Computed values

Calculations on Fe₃Co₂Pt₄ [C2/m] with PET-OMat-S (machine-learned potential) yield a volume of the unit cell of 229.7 Å³ and a number of formula units Z of 2.
With DFT-PBEsol, we obtain for Cu₂Al₂SeTe₃ [C2] a cell volume of 405.6 Å³ and a number of formula units Z of 2.
Calculations on Sr2AsAt [R-3m] with DFT-PBEsol yield a conventional cell volume (hexagonal axes, Z = 3) of 431.6 Å³.
With DFT-PBEsol, we obtain for InAlBSb₃ [Cm] a unit cell volume of 318.3 Å³ and a number of atoms in the cell of 12.